Li2CoGeS4 (Pc) by DFT-r2SCAN -> elastic constant (C11) 84.1 GPa, elastic constant (C12) 25.8 GPa, elastic constant (C13) 28.2 GPa, elastic constant (C22) 78.8 GPa, elastic constant (C23) 37.2 GPa, elastic constant (C33) 64.9 GPa
Sc$_3$CSb (Pm$\bar{3}$m, #221) by DFT-r2SCAN -> elastic constant (C11) 228 GPa, elastic constant (C12) 45.8 GPa, elastic constant (C44) 73.8 GPa
Au$_2$O(SeO$_3$)$_2$ (Pba2, #32) by r²SCAN+rVV10 and r²SCAN -> elastic constant (C44) 7.1 GPa, elastic constant (C55) 6.1 GPa, elastic constant (C66) 47.1 GPa
In2Ti2O7 (C2/m) by DFT-r2SCAN -> elastic constant (C46) 7.4 GPa